According to PBEsol, Al3GaIn4Sb8 in P-4m2, tetragonal has a unit cell volume of 506.6 Å³, a number of formula units Z of 1 and a volume per atom of 31.66 Å³.

According to MACE-MPA-0 (machine-learned potential), NiCoMo2Si8 in P2/m, monoclinic has a unit cell volume (Z = 1) of 169.5 Å³ and a volume per atom of 14.12 Å³.